[rVV10] WSTe (space group Pm), sheet, 1 layer: cleaving energy = 0.46 J/m2